DFT results

Mg2Ge2Se3Te3 (space group Cm) (+1% biaxial strain in the (001) plane) was studied in r2SCAN+rVV10, where its DOS within ~0.2 eV of E_F equals 0.099 states/eV per atom, its strain energy equals 0.903 meV atom⁻¹ and its mean in-plane stress (negative in compression) equals 0.543 GPa.